- Y2BiO2 (I4/mmm): DFT-PBEsol cell volume (Z = 2) 196.5 Å³